Computed values

Tc₂Nb₂Sc (I4/mmm)
functional: DFT-r2SCAN
cell volume (Z = 2): 168.8 Å³

Ir₂TiHfLa (I4̄m2)
functional: DFT-r2SCAN
cell volume (10 atoms): 212.7 Å³

InAs (P6₃/mmc)
functional: DFT-PBEsol
cell volume: 91.74 Å³
number of atoms in the cell: 4

MgZnP (P-3m1)
functional: DFT-r2SCAN
cell volume (6 atoms): 122.6 Å³